DFT results

[r²SCAN] YMg3Ag4 (#123) (remark: metallic, and in good metals electrons carry most of the heat): K/μ = 2.41, longitudinal speed of sound = 4.15 km/s, shear-wave speed c_s = 2.15 km/s, Debye sound velocity v_D = 2.40 km/s, Debye temperature T_D = 265 K, minimum phonon thermal conductivity = 0.64 W/m·K
[r²SCAN] TiMoGaC (#186) (remark: metallic, and in good metals electrons carry most of the heat): K/μ = 1.49, longitudinal speed of sound = 6.99 km/s, shear-wave speed c_s = 4.16 km/s, Debye sound velocity v_D = 4.61 km/s, Debye temperature T_D = 579 K, minimum phonon thermal conductivity = 1.5 W/m·K
[r²SCAN] Mg4IrSn (#2) (remark: metallic, and in good metals electrons carry most of the heat): K/μ = 2.74, longitudinal speed of sound = 3.42 km/s, shear-wave speed c_s = 1.70 km/s, Debye sound velocity v_D = 1.90 km/s, Debye temperature T_D = 202 K, minimum phonon thermal conductivity = 0.48 W/m·K
[r²SCAN] SrAgAuZn (#160) (remark: metallic, and in good metals electrons carry most of the heat): K/μ = 2.40, longitudinal speed of sound = 3.21 km/s, shear-wave speed c_s = 1.66 km/s, Debye sound velocity v_D = 1.86 km/s, Debye temperature T_D = 193 K, minimum phonon thermal conductivity = 0.44 W/m·K